{"formula": "enstatite (magnesium metasilicate)", "xc": "Boltzmann equation in r2SCAN", "relative coherence contribution to the lattice thermal conductivity at 600 K (BTE, r2SCAN) [%]": 32.89, "⟨Γ/ω⟩ (phonon BTE, r2SCAN, 600 K) [%]": 2.51}